Computed values

* Mg2Al (Cmcm): OFR2 (remark: doubtful) electronic DOS in a window of about ±0.2 eV centered on the Fermi energy 0.460 states/eV per atom
* Ba2MgAgAl4 (C2/m, #12): HSE06 hybrid DFT electronic DOS in a window of about ±0.2 eV centered on the Fermi energy 0.490 states/eV per atom